First-principles data

At the r2SCAN + SOC level, mobile electrons in rhombohedral lunar caustic (AgNO3) (space group R3c) shows a peak thermoelectric power factor per relaxation time at room temperature of 7.8 ×10¹⁰ W/(m K² s), a peak thermoelectric power factor per relaxation time at 600 K of 21 ×10¹⁰ W/(m K² s) and a peak thermoelectric power factor per relaxation time at 900 K of 35 ×10¹⁰ W/(m K² s).
At the DFT-r2SCAN level, orthorhombic Sr-Au-In compound SrAu10In2 (space group Fmmm) shows a density of states at the Fermi level of 0.28 per eV per atom.
At the r2SCAN+rVV10 level, monoclinic barium silver oxide Ba8AgO2 (space group C2/c) (remark: metallic, and in good metals electrons carry most of the heat) shows a Pugh ratio (K/G) of 2.26, a longitudinal elastic wave velocity (vl) of 2.08 km/s, a vt of 1.10 km/s, an average acoustic velocity of 1.23 km/s, a Debye temperature θD of 99 K and a minimum lattice thermal conductivity κ_min of 0.17 W/mK.
At the DFT-r2SCAN level, tetragonal iron iridium gallium germanide Fe4Ir2GaGe (space group P-4m2) shows a C11 of 327 GPa, a C12 of 85.8 GPa, a C13 of 191 GPa, a C33 of 222 GPa, a C44 of 120 GPa and a C66 of 15.6 GPa.
At the DFT-r2SCAN level, tetragonal AgZnPS4 (space group I-4) (at 300 kelvin) shows a κL along a of 1.8 W/mK, a κ_lat (b axis) of 1.8 W/mK and a κL,c of 1.9 W/mK.
At the DFT-r2SCAN level, orthorhombic scandium manganese silicide ScMn10Si2 (space group Cmcm) shows a net magnetization of 0.10 μB per atom.
According to r2SCAN + SOC, GaAlS2 (space group C2/c) has an energy separation of the spin-split valence bands of 0.00 meV, a valence-band spin-splitting constant of 0.00 eV Å, a spin splitting ΔCB of 0.00 meV and a CB spin-splitting coefficient α of 0.00 eV Å.
According to vdW-DF3-opt1, wurtzite InN (space group P63mc) has a wavenumber of the lowest-lying optical phonon at the Brillouin zone centre (negative if imaginary) of 83.86 cm^-1.
According to DFT-r2SCAN, GeB4O7 (space group Pmn21) has an electric field gradient (EFG) Vzz at germanium nuclei of -12.2 ×10²¹ V/m², a quadrupole asymmetry parameter for germanium of 0.08, a magnitude of CQ(Ge) of 57.7 MHz and a Ge NQR frequency ν_NQR (highest line) of 9.62 MHz.
According to DFT-HSE06, orthorhombic sodium metagallate (NaGaO2) (space group Pna21) has a lattice thermal conductivity along the most conductive direction at room temperature from the Boltzmann transport equation with HSE06 of 10.79 W/mK.
According to r2SCAN+D3(BJ)-ATM, monoclinic magnesium gallium oxide MgGa4O7 (space group C2/c) (at p = 6 GPa) has a calculated lowest direct band-gap energy E_dir of 3.564 eV.
According to r2SCAN+rVV10, orthorhombic Ti-Cu-Bi compound TiCuBi (space group Pmma) has a local magnetic moment on Ti of 0.52 Bohr magnetons and a local magnetic moment on Cu of 0.07 Bohr magnetons.
At the DFT-r2SCAN level, monoclinic magnesium scandium tantalum nitride Mg3Sc2TaN6 (space group C2/m) shows a dip position in the reflection spectrum of 720 nm and a minimum reflectance of the dip of 8 %.
According to DFT-r2SCAN, orthorhombic Ca-Au-Ga compound Ca3Au9Ga2 (space group Pnnm) has a DOS(EF) (with SOC) of 0.34 per eV per atom.
According to r2SCAN+rVV10, monoclinic manganese tin sulfide Mn2SnS6 (space group C2/m) (at 600 kelvin) has a median heat-carrier speed in the most thermally conductive direction of 2.5 km/s and a median lifetime of heat-carrying phonons along the direction of highest thermal conductivity of 6.2 ps.
At the DFT-r2SCAN level, orthorhombic yttrium gallium silicide Y2GaSi3 (space group Imm2) (remark: metallic, and in good metals electrons carry most of the heat) shows a Pugh ratio (K/G) of 2.28, a longitudinal elastic wave velocity (vl) of 5.52 km/s, a vt of 2.91 km/s, an average acoustic velocity of 3.25 km/s, a Debye temperature θD of 359 K and a minimum lattice thermal conductivity κ_min of 0.87 W/mK.
At the rVV10 level, tetragonal Ta-Mn-Pd compound TaMnPd6 (space group P4/mmm) shows a mean atomic volume of 15.7 Å³/atom.
According to DFT-r2SCAN, Ti3Co20B6 (space group Fm-3m) has an incompressibility of 238 GPa.
At the DFT-r2SCAN level, orthorhombic disodium hexasulfide (NaS3) (space group Imm2) shows a ΔEf of -0.54 eV per atom.
At the r2SCAN+rVV10 level, triclinic YPTeSe3 (space group P-1) shows a mean atomic volume of 27.6 Å³/atom.
At the DFT-r2SCAN level, SnRuTe (space group P21/c) shows an electric field gradient (EFG) Vzz at tellurium nuclei of 25.7 ×10²¹ V/m² and a quadrupole asymmetry parameter for tellurium of 0.42.
According to r2SCAN+rVV10, a-Si0.5B0.21La0.17Sr0.12O1.69 (remark: a learned potential made the glass) has an ion-clamped dielectric constant of 2.70 and a static dielectric constant ε0 of 8.84.
According to DFT-r2SCAN, rhombohedral SrMg(SO4)2 (space group R-3) has a VB1–VB2 splitting of 0.00 eV.
According to r2SCAN+rVV10, a-Ge0.6Ta0.4O2.2 (remark: a learned potential made the glass; this method failed its lab check; its conductivities tend to be low) has an Allen–Feldman thermal conductivity κAF at room temperature of 0.576 W/mK and a thermal diffusivity at room temperature of 0.284 mm²/s.